formula  space group  theory  permittivity at 633 nm (ε1)  permittivity at 633 nm (ε2)
ScPt  No. 62  r2SCAN  3.0  16